Cu2SiS3 (Cmc21, orthorhombic), Si-on-S antisite, Wyckoff position 4a (0, 0.34, 0.84); r2SCAN with HSE06 band edges (remark: further charges may be stable); zero-phonon line (ZPL) for electron capture at q = 0 1.33 eV; reorganization energy for electron capture by the q = 0 defect 0.12 eV; emission maximum assuming radiative electron capture by a center of charge 0 1.22 eV; PL band width W(300 K) for electron capture by the 0 state 0.18 eV
Ta2O9Te2 (P21/c, monoclinic), Ti dopant on a Ta site, 4e site (0.37, 0.0, 0.6); r2SCAN with HSE06 band edges; zero-phonon line (ZPL) for electron capture at q = 0 3.63 eV; reorganization energy for electron capture by the q = 0 defect 1.32 eV; ⟨ħω⟩ (e⁻ capture, initial q = 0) 60 meV; classical electron capture barrier ΔE_b (initial charge 0) 1.01 eV; emission maximum assuming radiative electron capture by a center of charge 0 2.31 eV; PL band width W(300 K) for electron capture by the 0 state 0.73 eV
SrS2C2N2 (C2/c, monoclinic), O dopant on a N site; r2SCAN with HSE06 band edges; zero-phonon line (ZPL) for electron capture at q = +1 2.57 eV; reorganization energy for electron capture by the q = +1 defect 1.45 eV; ⟨ħω⟩ (e⁻ capture, initial q = +1) 63 meV; lower bound on the Huang–Rhys factor S for electron capture in charge state +1 23.1; classical electron capture barrier ΔE_b (initial charge +1) 0.22 eV; emission maximum assuming radiative electron capture by a center of charge +1 1.13 eV
CuY3SiS7 (P63, hexagonal), Zr dopant on an Y site; r2SCAN with HSE06 band edges (remark: further charges may be stable); zero-phonon line for hole capture in charge state 0 1.98 eV; Franck–Condon relaxation energy on hole trapping by the 0 charge state 0.32 eV; average phonon energy ⟨ħω⟩ for hole trapping at a defect of charge 0 31 meV; HR factor S, lower limit (h⁺ capture, charge state 0) 10.3; classical hole capture barrier (q = 0) 2.17 eV; free-to-bound emission peak (radiative hole capture, initial q = 0) 1.66 eV
Pt3Rb2S4 (Fmmm, orthorhombic), interstitial H atom; r2SCAN+rVV10 with HSE06 band edges; zero-phonon line for hole capture in charge state 0 1.50 eV; Franck–Condon relaxation energy on hole trapping by the 0 charge state 0.36 eV; average phonon energy ⟨ħω⟩ for hole trapping at a defect of charge 0 48 meV; HR factor S, lower limit (h⁺ capture, charge state 0) 7.4; classical hole capture barrier (q = 0) 0.92 eV; free-to-bound emission peak (radiative hole capture, initial q = 0) 1.15 eV
W2SeS3 (Pm, monoclinic), interstitial H atom; r2SCAN+rVV10 with HSE06 band edges; zero-phonon line for hole capture in charge state 0 1.05 eV; Franck–Condon relaxation energy on hole trapping by the 0 charge state 0.09 eV; average phonon energy ⟨ħω⟩ for hole trapping at a defect of charge 0 26 meV; HR factor S, lower limit (h⁺ capture, charge state 0) 3.4; classical hole capture barrier (q = 0) 2.61 eV; free-to-bound emission peak (radiative hole capture, initial q = 0) 0.96 eV
β-Lu2Si2O7, Al dopant on a Si site; hybrid DFT (HSE06); zero-phonon line (ZPL) for electron capture at q = 0 5.32 eV; reorganization energy for electron capture by the q = 0 defect 1.31 eV; ⟨ħω⟩ (e⁻ capture, initial q = 0) 63 meV; lower bound on the Huang–Rhys factor S for electron capture in charge state 0 20.9; classical electron capture barrier ΔE_b (initial charge 0) 3.09 eV; emission maximum assuming radiative electron capture by a center of charge 0 4.02 eV
Ca4NiO6 (R-3c), N on O's site; r2SCAN with HSE06 band edges; zero-phonon line for hole capture in charge state -1 2.43 eV; Franck–Condon relaxation energy on hole trapping by the -1 charge state 0.54 eV; average phonon energy ⟨ħω⟩ for hole trapping at a defect of charge -1 50 meV; HR factor S, lower limit (h⁺ capture, charge state -1) 10.8; classical hole capture barrier (q = -1) 1.66 eV; free-to-bound emission peak (radiative hole capture, initial q = -1) 1.89 eV
SnPt2S6 (C2/m, monoclinic), Sb dopant on a Sn site; r2SCAN+rVV10 with HSE06 band edges; zero-phonon line for hole capture in charge state 0 1.38 eV; Franck–Condon relaxation energy on hole trapping by the 0 charge state 0.21 eV; average phonon energy ⟨ħω⟩ for hole trapping at a defect of charge 0 34 meV; HR factor S, lower limit (h⁺ capture, charge state 0) 6.0; classical hole capture barrier (q = 0) 1.68 eV; free-to-bound emission peak (radiative hole capture, initial q = 0) 1.17 eV
PdSe2O5 (C2/c), Cl on O's site, site 8f at 0.13 0.23 0.13; r2SCAN+rVV10 with HSE06 band edges; zero-phonon line for hole capture in charge state 0 1.76 eV; Franck–Condon relaxation energy on hole trapping by the 0 charge state 0.45 eV; average phonon energy ⟨ħω⟩ for hole trapping at a defect of charge 0 44 meV; HR factor S, lower limit (h⁺ capture, charge state 0) 10.1; classical hole capture barrier (q = 0) 0.97 eV; free-to-bound emission peak (radiative hole capture, initial q = 0) 1.32 eV
two-layer pseudowollastonite (CaSiO3) (C2/c, monoclinic), N dopant on an O site, at (0.11, 0.31, 0.75), Wyckoff 8f; r2SCAN with HSE06 band edges (remark: further charges may be stable); zero-phonon line (ZPL) for electron capture at q = 0 4.27 eV; reorganization energy for electron capture by the q = 0 defect 1.34 eV; ⟨ħω⟩ (e⁻ capture, initial q = 0) 78 meV; lower bound on the Huang–Rhys factor S for electron capture in charge state 0 17.1; emission maximum assuming radiative electron capture by a center of charge 0 2.93 eV
RbBS3 (P21/c, monoclinic), N dopant on a S site, 4e site (0.06, 0.7, 0.87); r2SCAN with HSE06 band edges; zero-phonon line (ZPL) for electron capture at q = 0 2.12 eV; reorganization energy for electron capture by the q = 0 defect 0.69 eV; ⟨ħω⟩ (e⁻ capture, initial q = 0) 67 meV; classical electron capture barrier ΔE_b (initial charge 0) 0.74 eV; emission maximum assuming radiative electron capture by a center of charge 0 1.43 eV; PL band width W(300 K) for electron capture by the 0 state 0.55 eV
W2InAgO8 (P2/c, monoclinic), O vacancy, 4g (0.15, 0.13, 0.62); r2SCAN with HSE06 band edges; zero-phonon line for hole capture in charge state +1 1.92 eV; Franck–Condon relaxation energy on hole trapping by the +1 charge state 0.90 eV; average phonon energy ⟨ħω⟩ for hole trapping at a defect of charge +1 66 meV; HR factor S, lower limit (h⁺ capture, charge state +1) 13.6; classical hole capture barrier (q = +1) 0.29 eV; free-to-bound emission peak (radiative hole capture, initial q = +1) 1.03 eV
β-Si3N4, P dopant on a N site, Wyckoff site 6h, x = 0.33, y = 0.3, z = 0.25; r2SCAN with HSE06 band edges (remark: further charges may be stable); zero-phonon line (ZPL) for electron capture at q = +1 4.81 eV; reorganization energy for electron capture by the q = +1 defect 1.25 eV; ⟨ħω⟩ (e⁻ capture, initial q = +1) 61 meV; lower bound on the Huang–Rhys factor S for electron capture in charge state +1 20.5; classical electron capture barrier ΔE_b (initial charge +1) 2.55 eV; emission maximum assuming radiative electron capture by a center of charge +1 3.57 eV
DyI3O9 (P21/c, monoclinic), Ca dopant on a Dy site; r2SCAN with HSE06 band edges; zero-phonon line (ZPL) for electron capture at q = 0 3.65 eV; reorganization energy for electron capture by the q = 0 defect 1.56 eV; ⟨ħω⟩ (e⁻ capture, initial q = 0) 46 meV; lower bound on the Huang–Rhys factor S for electron capture in charge state 0 34.0; classical electron capture barrier ΔE_b (initial charge 0) 0.70 eV; emission maximum assuming radiative electron capture by a center of charge 0 2.09 eV
orthorhombic FeSi2, Fe vacancy, at (0, 0.19, 0.19), Wyckoff 8f; r2SCAN with HSE06 band edges; zero-phonon line (ZPL) for electron capture at q = +1 0.96 eV; reorganization energy for electron capture by the q = +1 defect 0.10 eV; emission maximum assuming radiative electron capture by a center of charge +1 0.86 eV; PL band width W(300 K) for electron capture by the +1 state 0.17 eV